compound, space group, functional, result
As(0001) contact to ML WSSe (S side down), -, r2SCAN+rVV10, unrelaxed W_sep 0.268 J m-2; sheet-to-surface distance 3.371 angstrom; work function Φ of the contact 4.350 eV; shift of the vacuum level caused by the 2D overlayer -0.665 eV
Cu3 Ga3 In2 P2 S6, I-42m, HSE, calculated E_gap 1.77 eV